At the PBEsol+DMFT at 600 K with a fixed double counting, paramagnetic level, orthorhombic Lu$_{4}$V$_{4}$GeSi$_{3}$ (space group Amm2, orthorhombic) (double counting: fixed, bands: pbesol, kelvin: 600) shows a paramagnet's gap by DMFT of 0.0 eV, a mass enhancement by DMFT of 1.16, an electronic heat capacity coefficient γ by DMFT, per formula unit of 43.8 mJ/(mol K²), a paramagnet's largest lasting local moment along one axis by DMFT of 0.37 μB and a largest instantaneous local moment along one axis by DMFT of 1.93 μB.